First-principles data

r2SCAN meta-GGA run on olivine-type NaHoGeO4 finished: highest polar LO phonon frequency = 859 cm⁻¹
r2SCAN meta-GGA run on B3 Ba5 Cl1 O9 (space group C2221) finished: highest polar LO phonon frequency = 1317 cm⁻¹
r2SCAN+U and HSE06 run on F6 Ga1 V1 (space group R-3) finished: highest polar LO phonon frequency = 686 cm⁻¹
r2SCAN+U and HSE06 run on B4 La1 Mo3 O12 (space group R32) finished: highest polar LO phonon frequency = 1428 cm⁻¹
r2SCAN meta-GGA run on BaSnSi3O9 (space group P-6c2) finished: highest polar LO phonon frequency = 1106 cm⁻¹
r2SCAN and r2SCAN+rVV10 run on Ge1 Pt1 S2 Se1 (space group C2/m) finished: highest polar LO phonon frequency = 415 cm⁻¹
r2SCAN meta-GGA run on InSbS4 (space group Imma) finished: highest polar LO phonon frequency = 347 cm⁻¹
r2SCAN meta-GGA run on La2O2(SeO3) (space group Pc) finished: highest polar LO phonon frequency = 828 cm⁻¹